Simulation summary

Q: What does r2SCAN+U give for CuTiF6 (P-1)?
A: The formation energy per atom is -2.97 eV atom⁻¹.

Q: What does r2SCAN+rVV10 give for La4GeP2S (P2/m)?
A: The formation energy per atom is -1.78 eV atom⁻¹.

Q: What does r2SCAN+D3(BJ)-ATM give for orthorhombic GaNV<sub>2</sub>Zr (Cmcm)?
A: The formation energy per atom is -0.84 eV atom⁻¹.

Q: What does r²SCAN give for YMg14Mn (Amm2)?
A: The formation energy per atom is 0.02 eV atom⁻¹.

Task: estimate the N12 result for tetragonal HfIn<sub>6</sub>Sc<sub>4</sub>Ti (I4/mmm) (remark: doubtful).
Answer: formation energy per atom -0.36 eV atom⁻¹

Task: estimate the r2SCAN+rVV10 result for monoclinic InRbSiTe<sub>4</sub> (P2<sub>1</sub>/m).
Answer: formation energy per atom -0.48 eV atom⁻¹

Q: What does r²SCAN give for Ca2Ni3Al9 (C2/c)?
A: The formation energy per atom is -0.50 eV atom⁻¹.

Task: estimate the r2SCAN+rVV10 result for La2AuScTe5 (Cmc21).
Answer: formation energy per atom -1.44 eV atom⁻¹

Q: What does r²SCAN give for Hf5ZrN3 (C2/m)?
A: The formation energy per atom is -1.35 eV atom⁻¹.

Q: What does LDA give for monoclinic Li<sub>7</sub>Ni<sub>3</sub> (C2/m) (remark: doubtful: it includes the strain energy of another functional's geometry)?
A: The formation energy per atom is 0.13 eV atom⁻¹.

Task: estimate the r²SCAN result for tetragonal La<sub>3</sub>ScZn<sub>4</sub> (P4/mmm).
Answer: formation energy per atom -0.32 eV atom⁻¹

Task: estimate the r²SCAN result for SrAgNbO4 (P-6c2).
Answer: formation energy per atom -2.43 eV atom⁻¹

Q: What does r²SCAN give for trigonal Pd<sub>2</sub>Se<sub>3</sub>Zn (P-3m1)?
A: The formation energy per atom is -0.37 eV atom⁻¹.

Q: What does r²SCAN give for trigonal In<sub>17</sub>Mg<sub>4</sub>N<sub>30</sub>Sn<sub>4</sub>Y<sub>5</sub> (P3)?
A: The formation energy per atom is -0.47 eV atom⁻¹.

Task: estimate the SevenNet-l3i5 (machine-learned potential) result for LuNiGa2 (Cmcm).
Answer: formation energy per atom -0.65 eV atom⁻¹

Q: What does r²SCAN give for a randomly mixed alloy of Nb<sub>3</sub>Te<sub>0.25</sub>Sn<sub>0.75</sub> (Pm-3n)?
A: The formation energy per atom is -0.25 eV atom⁻¹.

Task: estimate the r²SCAN result for monoclinic AgNaO<sub>6</sub>P<sub>2</sub> (C2/c).
Answer: formation energy per atom -2.03 eV atom⁻¹

Task: estimate the LDA result for monoclinic NaS<sub>2</sub>Y (P2/m).
Answer: formation energy per atom -1.93 eV atom⁻¹

Task: estimate the HSE06 result for monoclinic Ga<sub>2</sub>Te<sub>3</sub> (Cc).
Answer: formation energy per atom -0.42 eV atom⁻¹
Measurements on Ga2Te3 (α, F-43m) find a formation enthalpy of -239 kJ/mol.

Task: estimate the r2SCAN+rVV10 result for tetragonal AgBCl<sub>4</sub> (P-42c).
Answer: formation energy per atom -0.95 eV atom⁻¹

Task: estimate the r²SCAN result for V3C2 (Immm).
Answer: formation energy per atom -0.59 eV atom⁻¹

Q: What does r²SCAN give for tetragonal Al<sub>5</sub>HfNi<sub>2</sub> (I4/mmm)?
A: The formation energy per atom is -0.58 eV atom⁻¹.

Task: estimate the GGA-PBEsol result for GaAlAsBi (Pmc21).
Answer: formation energy per atom -0.09 eV atom⁻¹

Task: estimate the MACE-MPA-0+D3(BJ) (machine-learned potential) result for tetragonal Ba<sub>2</sub>O<sub>6</sub>TiZr (P4/mmm).
Answer: formation energy per atom -3.37 eV atom⁻¹

Task: estimate the r²SCAN result for monoclinic Al<sub>2</sub>As<sub>2</sub>Ga<sub>2</sub>SeSn (C2).
Answer: formation energy per atom -0.40 eV atom⁻¹

Q: What does r²SCAN give for Pd3CuZn2 (Cmmm)?
A: The formation energy per atom is -0.47 eV atom⁻¹.

Q: What does r²SCAN give for monoclinic As<sub>2</sub>AuIn (C2/m)?
A: The formation energy per atom is -0.16 eV atom⁻¹.

Task: estimate the GGA-PBEsol result for tetragonal AlFe<sub>3</sub>Ge<sub>2</sub> (P4/mmm).
Answer: formation energy per atom -0.22 eV atom⁻¹

Q: What does LAK give for monoclinic ordered Ga<sub>0.5</sub>Al<sub>0.5</sub>P (Cm) (remark: doubtful: it includes the strain energy of another functional's geometry)?
A: The formation energy per atom is -0.66 eV atom⁻¹.

Q: What does LDA give for orthorhombic Al<sub>2</sub>B<sub>2</sub>Co<sub>3</sub> (Cmmm) (remark: doubtful: it includes the strain energy of another functional's geometry)?
A: The formation energy per atom is -0.50 eV atom⁻¹.

Q: What does PET-OMat-S+D3(BJ) (machine-learned potential) give for monoclinic H<sub>4</sub>Na<sub>4</sub>SSe<sub>2</sub>Te (Cm)?
A: The formation energy per atom is -0.61 eV atom⁻¹.

Task: estimate the PET-MAD-S 1.6+D3(BJ) (machine-learned potential) result for rhombohedral As<sub>3</sub>Ga<sub>7</sub>P<sub>2</sub>Sb<sub>2</sub> (R3m).
Answer: formation energy per atom -0.35 eV atom⁻¹